Sr2Ba2As2O (I4/mmm)
functional: r2SCAN+rVV10 shifted to the HSE06 gap
real part of the refractive index at 589 nm with the electric field perpendicular to c: 2.96
real part of the refractive index for E ∥ c at 589 nm: 2.95

Co6ScGe6 (P-62m)
functional: r²SCAN
Co quadrupolar coupling magnitude: 14.1 MHz
highest NQR transition frequency for Co: 2.98 MHz